crystal  symmetry  theory  result
InGaP2  Pmn21  GFN1-xTB (tight binding)  cell volume V 192.6 Å³; number of formula units Z 2
BaMnSn  P4/nmm, No. 129  r²SCAN+rVV10  cell volume V (Z = 2) 183.5 Å³
K6B2As3P  P1  PBEsol  cell volume V (12 atoms) 355.9 Å³
ZnInGaSe₃Te  P1, No. 1  HSE06  cell volume V (7 atoms) 195.4 Å³
Cs3Na3As2  R-3m  SevenNet-l3i5 (machine-learned potential)  cell volume V (hexagonal axes) 993.8 Å³; number of atoms in the cell 24; volume per atom 41.41 Å³
VPO₄·2H₂O  P2₁/c, No. 14  r²SCAN+U+rVV10  cell volume V 445.9 Å³; number of formula units Z 4
Ag₄Co  Ibam, No. 72  PET-OMat-S (machine-learned potential)  cell volume V 337.8 Å³; number of formula units Z 4; volume per atom 16.89 Å³
Th2NAsO  P2/m  r²SCAN  cell volume V 199.5 Å³; number of formula units Z 2; volume per atom 19.95 Å³